First-principles data

Q: What does r²SCAN give for WLi2S4 (I-42m)?
A: The cell volume V (14 atoms) is 346.1 Å³.